Simulation summary

According to the Bethe-Salpeter equation for an X-ray absorption spectrum (on r²SCAN's bands), orthorhombic sodium hydroxide has a Bethe–Salpeter O 1s photoabsorption cross section at the lowest-energy peak of 1.317 Mb.